Simulation summary

Q: What does r²SCAN+U give for trigonal Ag2CrO2 [P-3m1]?
A: The unscreened Drude plasma energy is 3.88 eV, the minimum unscreened plasma energy over polarizations is 2.20 eV, the lowest bulk plasmon energy is 2.23 eV, the width of the transparent region above the plasmon frequency is 0.00 eV, the solar absorptance at zero transmittance is 55 % and the visible transmittance T_vis at a film thickness of 10 nm is 81 %.

Task: estimate the r²SCAN result for FeGa2Se4 [P-42m].
Answer: mn* parallel to the (001) plane 0.54 m0 and electron effective mass along c 0.37 m0

Task: estimate the r²SCAN+rVV10 result for Fm-3m ScSe(100) grown on P41212 TeO2(100).
Answer: closest atomic contact across the interface 1.83 angstrom and interface dipole -0.52 eV

Q: What does r²SCAN shifted to the HSE06 gap give for monoclinic MgH4C4O6 [C2/c]?
A: The long-wavelength refractive index is 1.58, the high-frequency dielectric constant is 2.49, the optical constant n at 589 nm is 1.59, the Δn(λ → ∞) is 0.116, the birefringence at 589 nm is 0.123 and the Abbe number Vd is 61.